Calculated properties

Within r²SCAN with spin–orbit coupling, NiMn3O8 (R-3m) is found to have an orbital moment of Ni for c-axis magnetisation of 0.008 μ_B, an orbital moment of Mn for c-axis magnetisation of -0.015 μ_B and an orbital contribution to the Ni magnetic moment with spins oriented along the a axis of 0.006 μ_B.
Within r2SCAN meta-GGA, Sr₄Pd₂Au (Cm, No. 8) (remark: metallic, and in good metals electrons carry most of the heat) is found to have a K/G of 2.05, a longitudinal elastic wave velocity (vl) of 3.10 km/s, a transverse speed of sound of 1.69 km/s, an average speed of sound of 1.88 km/s, a Debye temperature of 177 K and a minimum lattice thermal conductivity of 0.36 W/(m K).
Within r2SCAN meta-GGA, HfTi₂N₂ (Immm, No. 71) is found to have a unit-cell parameter a of 3.116 Å, a b lattice parameter of 4.108 Å, a cell length c of 9.612 Å, a calculated density of 8.159 g/cm³ and an average nearest-neighbour interatomic distance of 2.098 Å.
Within r²SCAN with spin–orbit coupling, Sr₄Sb₆O₁₉ (I23, No. 197) is found to have an energy separation between the VBM and the split-off band of 0.008 eV, a spin splitting of the valence band of 0.00 meV and a spin-splitting energy ΔE (CB) of 0.00 meV.
Within r²SCAN+U, LaMn₂CmO₆ (Pmc2₁, No. 26) is found to have an n-type DOS effective mass of 1.1 m0, an effective conduction band density of states (300 K) of 2.7e+19 cm⁻³, an energy difference from the first conduction band to the next with the same spin of 1.16 eV, a spin splitting between the conduction band edges of 2.15 eV, an effective hole mass of 2.4 m0 and a density of states effective mass of holes of 2.7 m0.
Within r2SCAN meta-GGA, LaYCu₂O₂Se₂ (P4mm, No. 99) is found to have an unsigned quadrupole coupling constant (QCC) of O of 0.844 MHz and an O NQR frequency ν_NQR (highest line) of 0.253 MHz.
Within r2SCAN meta-GGA, the (100) face of PtSnTe (P2₁3, No. 198) (outermost layer SnTe, subsurface 2 Pt, from the bulk band edges) is found to have a surface electron affinity χ of 4.6 eV.
Within r²SCAN+rVV10, Rb₂Li₂HgCdS₄ (P4̄m2, No. 115) is found to have a calculated band gap of 1.9 eV.
TiPtCu (I4mm, No. 107) was studied in r2SCAN meta-GGA, where its spectral width of the hyperbolic regime equals 0.00 eV and its average imaginary part of the interband relative permittivity (800–2500 nm) equals 16.
Within r2SCAN meta-GGA, Y₂Ni₃GaGe₄ (P4̄m2, No. 115) is found to have an ε2^inter(3 eV) of 14 and an ε2^inter(5 eV) of 13.
Within r2SCAN meta-GGA, ordered Hg₀.₂Mg₀.₈S (I4̄, No. 82) (+1.5% uniaxial deformation along [110]) is found to have an orientationally averaged effective hole mass (harmonic average) of 0.765 m0, a strain energy per atom of 0.704 meV per atom and an axial stress under uniaxial loading (tensile positive) of 0.673 GPa.
ordered Mg₀.₅Zn₀.₅Se (I4̄2d, No. 122) (T = 300 K) was studied in r²SCAN+rVV10, where its lattice contribution to the thermal conductivity parallel to a equals 13 W/(m K), its κ_lat (b axis) equals 13 W/(m K) and its lattice thermal conductivity κl in the c direction equals 13 W/(m K).
BaSn₃Ge (Cm, No. 8) was studied in r2SCAN meta-GGA, where its main component Vzz of the EFG tensor at Ba equals -2.88 ×10²¹ V/m², its asymmetry parameter of the electric field gradient at Ba equals 0.40, its unsigned quadrupole coupling constant (QCC) of Ba equals 16.4 MHz, its Ba NQR frequency ν_NQR (highest line) equals 8.44 MHz, its main component Vzz of the EFG tensor at Ge equals -4.89 ×10²¹ V/m² and its asymmetry parameter of the electric field gradient at Ge equals 0.98.
Within r2SCAN meta-GGA, TiPd2Zn (Pmmn) is found to have an ε2^inter(0.5 eV) of 52, an ε2^inter(0.75 eV) of 38, an ε2^inter(1 eV) of 29, an ε2^inter(1.25 eV) of 31, an ε2^inter(1.5 eV) of 28 and an ε2^inter(2 eV) of 22.
Within r²SCAN with HSE06 band edges, carbon substituting for oxygen (C_O) in CsCdP₃O₉ (Pnma, No. 62) (4c position, (x, y, z) = (0.29, 0.25, 0.32), growth chemical potentials minimizing the defect's E_form) is found to have a formation energy in the +2 charge state with the Fermi level at the valence band maximum of -0.15 eV, a formation energy in the 0 charge state with the Fermi level at the valence band maximum of 4.47 eV, a formation energy in the -1 charge state with the Fermi level at the valence band maximum of 7.36 eV and a formation energy in the -2 charge state with the Fermi level at the valence band maximum of 12.83 eV.
Within r2SCAN meta-GGA, Cu₁₀Zn₂Sb₄S₁₃ (I4̄2m, No. 121) is found to have a nearest-neighbour Cu–S distance of 2.23 Å, a nearest-neighbour Zn–S distance of 2.29 Å and a nearest-neighbour Sb–S distance of 2.43 Å.
C₁₂H₁₆O₆ (P1̄, No. 2) was studied in HSE06 hybrid DFT, where its calculated band gap equals 6.6 eV.
Zr8Ag (I4/mmm) was studied in r2SCAN meta-GGA, where its unscreened Drude ħω_p equals 4.23 eV, its smallest eigenvalue of the unscreened plasma frequency tensor equals 3.02 eV, its lowest plasmon frequency equals 15.51 eV, its LSPR quality factor −ε′/ε″ (λ = 633 nm) equals 0.32, its solar absorptance of an opaque sample equals 34 % and its daylight transmittance of a 10 nm film equals 27 %.
Within r2SCAN meta-GGA, Ge₁₀Si₃C₃ (P3m1, No. 156) is found to have a unit-cell parameter a of 3.682 Å and a cell length c of 24.54 Å.
Within r2SCAN meta-GGA, BaAu₂O₂ (I4₁/amd, No. 141) is found to have a me* of 0.37 m0.
Within r2SCAN meta-GGA, the 193Ir Mössbauer spectrum of IrHgIn₃ (Pm3̄m, No. 221) is found to have an Ir IS vs. Ir metal of 0.12 mm/s and an iridium quadrupole splitting Δ of 0.00 mm/s.
Fe₂BC (Amm2, No. 38) was studied in DFT (PBEsol), where its calculated band gap equals 0.0 eV.
Within r²SCAN+rVV10, C₁₂H₁₇ClFNO (P2₁, No. 4) is found to have a mean Bader basin volume V_Bader of C of 9.0 Å³, a mean Bader basin volume V_Bader of H of 5.8 Å³, a mean Bader basin volume V_Bader of O of 16.6 Å³, a mean Bader basin volume V_Bader of N of 10.1 Å³, a mean Bader basin volume V_Bader of Cl of 34.3 Å³ and a mean Bader basin volume V_Bader of F of 15.6 Å³.
Within r2SCAN meta-GGA, Rb₂RuF₈ (C2/m, No. 12) is found to have a main component Vzz of the EFG tensor at Rb of -4.70 ×10²¹ V/m², an asymmetry parameter of the electric field gradient at Rb of 0.44, an unsigned quadrupole coupling constant (QCC) of Rb of 15.2 MHz, a Rb NQR frequency ν_NQR (highest line) of 7.82 MHz, a main component Vzz of the EFG tensor at Ru of -2.92 ×10²¹ V/m² and an asymmetry parameter of the electric field gradient at Ru of 0.21.
Ni₆GaAl₅ (Cmmm, No. 65) was studied in r2SCAN meta-GGA, where its maximum ρλ over the transport axes equals 8.20 ×10⁻¹⁶ Ω m².
a hexagonal C(0001) contact on AlInN₂(010) [wurtzite (10-10)] was studied in r²SCAN+rVV10 with HSE06 band edges (remark: this method failed a lab check: a barrier's change between two metals on one substrate), where its electron injection barrier equals 1.41 eV and its hole injection barrier equals 1.11 eV.
Electrons in the conduction band of ordered Mg₀.₂₅Cd₀.₇₅Te (P4̄3m, No. 215) was studied in HSE06 with spin–orbit coupling, where its largest ratio of power factor to scattering time at 300 K equals 1.4 ×10¹⁰ W/(m K² s), its largest ratio of power factor to scattering time at 600 K equals 3.8 ×10¹⁰ W/(m K² s) and its largest ratio of power factor to scattering time at 900 K equals 6.9 ×10¹⁰ W/(m K² s).
Within HSE06 hybrid DFT, migration of the tantalum interstitial in diamond-cubic silicon (Fd3̄m, No. 227) (q=0, unpaired electrons: 1) (remark: If the spin changes on the way, to 3 unpaired electrons, the barrier in r2SCAN could be as low as 2.43 eV; If the spin changes on the way, to 3 unpaired electrons, the barrier in HSE06 could be as low as 2.36 eV) is found to have a barrier to long-range migration in three dimensions of 2.59 eV.
The scandium–aluminum complex (Sc_Mg–Al_Mg) in B1 magnesia was studied in HSE06 hybrid DFT, where its binding energy for Al_Mg• + Sc_Mg• → (Al_Mg–Sc_Mg)•• (positive if bound) equals -0.45 eV and its binding energy for Al_Mg• + Sc_Mg× → (Al_Mg–Sc_Mg)• (positive if bound) equals 0.05 eV.
The (101) face of Cu₂PS₄ (I4̄2m, No. 121) (13.8 Å thick film) was studied in DFT-LDA, where its N(E) within ~0.2 eV of EF equals 0.891 states/eV per atom.
NbFeIr (Imma, No. 74) was studied in r2SCAN meta-GGA, where its ΔEf equals -0.3 eV atom⁻¹.
Within r²SCAN+rVV10, BaLa₃S₄ (P6₃/mmc, No. 194) is found to have a plasma frequency of 3.74 eV, a vF,rms of 5.48 ×10⁵ m/s, a bulk resistivity × electron mean free path of 20.4 ×10⁻¹⁶ Ω m², a min. plasma freq. of 2.80 eV, a highest plasma frequency ωp in any direction of 4.13 eV and a resistivity–mean free path product along the best axis of 17.3 ×10⁻¹⁶ Ω m².